Crystal; Symmetry; Case; Theory; Remark; Result
AgCd2AlTe4; I-42m; Cd_Al defect; r2SCAN+rVV10 with HSE06 band edges; -; "no. of unpaired electrons for defect charge 0 1; no. of unpaired electrons for defect charge -1 0.00"
RbYS2; R-3m; Cr_Y defect; r2SCAN+rVV10 with HSE06 band edges; further charges may be stable; "no. of unpaired electrons for defect charge +2 3; no. of unpaired electrons for defect charge 0 3; no. of unpaired electrons for defect charge -1 4"
aragonite (CaCO3); -; N_O defect, crystallographic site 8d, x/a = 0.09, y/b = 0.03, z/c = 0.82; r2SCAN with HSE06 band edges; further charges may be stable; "no. of unpaired electrons for defect charge 0 1; no. of unpaired electrons for defect charge -1 0.00"
CaO2; C2/c; S on O's site; r2SCAN with HSE06 band edges; further charges may be stable; "no. of unpaired electrons for defect charge +1 1; no. of unpaired electrons for defect charge 0 0.00"
cubic La2O3; Ia-3; Y_La defect, Wyckoff site 8a, x = 0, y = 0, z = 0; r2SCAN with HSE06 band edges; -; "no. of unpaired electrons for defect charge +2 0.00; no. of unpaired electrons for defect charge +1 1; no. of unpaired electrons for defect charge 0 0.00"
MgTi2O2(PO4)2; P21/c; Mg vacancy; r2SCAN with HSE06 band edges; -; "no. of unpaired electrons for defect charge +4 0.00; no. of unpaired electrons for defect charge +2 2; no. of unpaired electrons for defect charge +1 1; no. of unpaired electrons for defect charge 0 0.00; no. of unpaired electrons for defect charge -1 1; no. of unpaired electrons for defect charge -2 0.00"
CuBS2; I-42d; S on B's site; r2SCAN with HSE06 band edges; -; "no. of unpaired electrons for defect charge 0 1; no. of unpaired electrons for defect charge -1 0.00; no. of unpaired electrons for defect charge -2 1; no. of unpaired electrons for defect charge -3 0.00"
ZrSiO4; I41/amd; F on O's site; r2SCAN with HSE06 band edges; -; "no. of unpaired electrons for defect charge +1 0.00; no. of unpaired electrons for defect charge 0 1; no. of unpaired electrons for defect charge -1 0.00"
BaHfSi3O9; P-6c2; N_O defect, 6k site at (0.42, 0.28, 0.25); r2SCAN with HSE06 band edges; further charges may be stable; "no. of unpaired electrons for defect charge 0 1; no. of unpaired electrons for defect charge -1 0.00"
LiInSe2; Pna2_1; In_i defect; r2SCAN+rVV10 with HSE06 band edges; -; "no. of unpaired electrons for defect charge +3 0.00; no. of unpaired electrons for defect charge +2 1; no. of unpaired electrons for defect charge +1 0.00; no. of unpaired electrons for defect charge -1 0.00"
Sr2CaBN3; P4/mmm; Li_Ca defect; r2SCAN with HSE06 band edges; -; "no. of unpaired electrons for defect charge +3 2; no. of unpaired electrons for defect charge +2 1; no. of unpaired electrons for defect charge +1 0.00; no. of unpaired electrons for defect charge -1 0.00"
Na2AuSb; Cmcm; Eu_Na defect; r2SCAN+rVV10 with HSE06 band edges; further charges may be stable; no. of unpaired electrons for defect charge +1 7